monoclinic Mg3HgF8 (C2/m) | SevenNet-l3i5 (machine-learned potential) | unit-cell volume (24 atoms): 305.1 Å³ | volume per atom: 12.71 Å³
monoclinic AlGaP2O8 (C2) | DFT (PBEsol) | unit-cell volume (24 atoms): 352.4 Å³
Hf3STe5 (P3m1) | r2SCAN+D3(BJ) | unit-cell volume (Z = 1): 262.6 Å³ | volume per atom: 29.17 Å³
orthorhombic HfZr2Ta5Si4 (Cmm2) | r2SCAN meta-GGA | unit-cell volume: 407.7 Å³ | number of atoms in the cell: 24
monoclinic WMoSe4 (C2/m) | PBE+D3(BJ) | unit-cell volume: 473.9 Å³ | number of formula units Z: 4
tetragonal Mg2KGaS4 (I-42m) | DFT (PBEsol) | unit-cell volume: 363.9 Å³ | number of atoms in the cell: 16 | volume per atom: 22.74 Å³
triclinic Mn7Fe16O32 (P-1) | r2SCAN+U | unit-cell volume: 612.7 Å³ | number of atoms in the cell: 55
triclinic CoNi2B (P1) | PET-OMat-S (machine-learned potential) | unit-cell volume: 148.0 Å³ | number of formula units Z: 4 | volume per atom: 9.250 Å³
tetragonal MgBeSi2As4 (I-4) | HSE06 hybrid DFT | unit-cell volume (16 atoms): 336.7 Å³
trigonal Ni2In2O5 (P-3) | r2SCAN+U | unit-cell volume (27 atoms): 307.8 Å³
orthorhombic aluminum tantalate (AlTaO4) (Cmc21) | PET-OMat-S (machine-learned potential) | unit-cell volume: 293.8 Å³ | number of formula units Z: 4 | volume per atom: 12.24 Å³
tetragonal Hf4RuPd (P4/mmm) | DFT (PBE) | unit-cell volume: 114.8 Å³ | number of atoms in the cell: 6
orthorhombic Mg2Co3Ni3C2 (Pmmm) | r2SCAN meta-GGA | unit-cell volume (10 atoms): 106.1 Å³
tetragonal YTi2N3 (I4/mmm) | r2SCAN meta-GGA | unit-cell volume: 135.4 Å³ | number of formula units Z: 2 | volume per atom: 11.28 Å³
orthorhombic YZr3Ir2 (Pmc21) | r2SCAN meta-GGA | unit-cell volume (Z = 2): 256.6 Å³
monoclinic K3La2PmTe6 (C2/m) | r2SCAN+rVV10 | unit-cell volume: 905.5 Å³ | number of atoms in the cell: 24
C15 NbCo2 | rev-vdW-DF2 | unit-cell volume (24 atoms): 299.3 Å³
orthorhombic TlGe2PTe4 (Cmmm) | r2SCAN meta-GGA | unit-cell volume: 444.0 Å³ | number of formula units Z: 2
monoclinic In6N2AsPSb2 (Cm) | PET-OMAD-S (machine-learned potential) | unit-cell volume (Z = 2): 597.5 Å³
Ca3Al2P4 (C2/c) | r2SCAN meta-GGA | unit-cell volume: 799.6 Å³ | number of atoms in the cell: 36
orthorhombic TiBr2Cl (Cmcm) | r2SCAN+U+rVV10 | unit-cell volume (Z = 4): 445.8 Å³
trigonal Ce2N2Se (P-3m1) | PET-OMat-S (machine-learned potential) | unit-cell volume (Z = 1): 94.03 Å³ | volume per atom: 18.81 Å³
monoclinic K2TlBiCl6 (Pc) | r2SCAN+rVV10 | unit-cell volume: 614.2 Å³ | number of atoms in the cell: 20
tetragonal Rh4Pt5 (I4/mmm) | r2SCAN meta-GGA | unit-cell volume: 264.4 Å³ | number of formula units Z: 2
Ni3Sn-type Ti3In | r2SCAN-L | unit-cell volume (8 atoms): 144.2 Å³
monoclinic MgCd2ZnO4 (Pm) | HSE06 hybrid DFT | unit-cell volume: 111.5 Å³ | number of atoms in the cell: 8 | volume per atom: 13.93 Å³
tetragonal Nb4Rh4Ga2BiSb (I-4) | DFT (PBEsol) | unit-cell volume (Z = 2): 444.5 Å³ | volume per atom: 18.52 Å³
rocksalt titanium nitride (Fm-3m) | r2SCAN meta-GGA | unit-cell volume (8 atoms): 75.83 Å³ | volume per atom: 9.479 Å³
trigonal SrAlH4Cl (P3m1) | r2SCAN meta-GGA | unit-cell volume (7 atoms): 98.98 Å³
cubic MgScPdCu (F-43m) | MACE-MPA-0 (machine-learned potential) | unit-cell volume (Z = 4): 271.7 Å³
RbLiZnTe2 (P3m1) | DFT (PBEsol) | unit-cell volume (Z = 1): 149.4 Å³ | volume per atom: 29.89 Å³
cubic lanthanum aluminate | DFT (PBE) | unit-cell volume (5 atoms): 55.41 Å³ | volume per atom: 11.08 Å³